At the r2SCAN meta-GGA level, Sc₂Se (Cmcm) shows an electron phonon coupling lambda of 0.29, a three lowest branches share of lambda of 19 %, a superconducting temperature of 0.00 K, a superconducting temperature anisotropic of 0.00 K, a Sommerfeld coefficient with phonon enhancement of 6.4 mJ/(K² mol of formula units) and a states of both spins at Fermi level of 0.70 per eV per atom.
According to r2SCAN meta-GGA, YNiAl (P-62m) has an electron phonon coupling lambda of 0.55, a three lowest branches share of lambda of 26 %, a superconducting temperature of 1.7 K, a superconducting temperature anisotropic of 1.9 K, a superconducting temperature by McMillan's formula of 2.0 K and a superconducting temperature by Allen and Dynes formula of 2.0 K.
At the r2SCAN meta-GGA level, Y2NiCu (Amm2) shows an electron phonon coupling lambda of 0.32, a three lowest branches share of lambda of 41 %, a superconducting temperature of 0.00 K, a superconducting temperature anisotropic of 0.00 K, a Sommerfeld coefficient with phonon enhancement of 7.3 mJ/(K² mol of formula units) and a states of both spins at Fermi level of 0.59 per eV per atom.
According to DFT (PBEsol), Fe2Al (P-3m1) has an electron phonon coupling lambda (carriers by spin, minority) of 0.43 and a transport electron phonon coupling (carriers by spin, minority) of 0.44.
According to r2SCAN meta-GGA, Ti₂GeSi (P2₁/m) has an electron phonon coupling lambda of 0.12, a three lowest branches share of lambda of 15 %, a superconducting temperature of 0.00 K, a superconducting temperature anisotropic of 0.00 K, a Sommerfeld coefficient with phonon enhancement of 2.4 mJ/(K² mol of formula units) and a states of both spins at Fermi level of 0.23 per eV per atom.
According to r2SCAN meta-GGA, PdSr (Cmcm) has an electron phonon coupling lambda of 0.11, a three lowest branches share of lambda of 37 %, a superconducting temperature of 0.00 K, a superconducting temperature anisotropic of 0.00 K, a Sommerfeld coefficient with phonon enhancement of 1.4 mJ/(K² mol of formula units) and a states of both spins at Fermi level of 0.26 per eV per atom.
At the r2SCAN meta-GGA level, Ga₃CuLa (I4mm) shows an electron phonon coupling lambda of 0.40, a three lowest branches share of lambda of 34 %, a superconducting temperature of 0.26 K, a superconducting temperature anisotropic of 0.28 K, a superconducting temperature by McMillan's formula of 0.30 K and a superconducting temperature by Allen and Dynes formula of 0.30 K.
According to PBEsol + SOC, Pt₂Te (P6₃/mmc) has an electron phonon coupling lambda of 0.45, a three lowest branches share of lambda of 35 %, a superconducting temperature of 0.41 K, a superconducting temperature anisotropic of 0.53 K, a superconducting temperature by McMillan's formula of 0.48 K and a superconducting temperature by Allen and Dynes formula of 0.49 K.
According to DFT (PBEsol), NpB₁₂ (neptunium dodecaboride) (Fm-3m) has an electron phonon coupling lambda (carriers by spin, minority) of 0.24 and a transport electron phonon coupling (carriers by spin, minority) of 0.25.
According to PBEsol + SOC, In₇Pt₃ (Im-3m) has an electron phonon coupling lambda of 0.25, a three lowest branches share of lambda of 9 %, a superconducting temperature of 0.00 K, a superconducting temperature anisotropic of 0.00 K, a Sommerfeld coefficient with phonon enhancement of 6.8 mJ/(K² mol of formula units) and a states of both spins at Fermi level of 0.23 per eV per atom.